Simulation summary

| compound | space group | case | theory | average κ_lat (r2SCAN+vdW, 300 K) [W/(m·K)] | 300 K lattice thermal conductivity (LTC) in the lowest-κ direction from r2SCAN Boltzmann transport calculations [W/(m·K)] | κL anisotropy (max/min) at 300 K from the r²SCAN phonon BTE | average frequency-normalised phonon linewidth at 300 K (Boltzmann transport, r2SCAN) [%] | relative coherence contribution to the lattice thermal conductivity at 300 K (BTE, r2SCAN) [%] |
|---|---|---|---|---|---|---|---|---|
| TlGeTe2 | P2_1/c, no. 14 | temperature: 300 | Boltzmann equation in r2SCAN+rVV10 | 0.27 | 0.22 | 1.56 | 5.31 | 37.53 |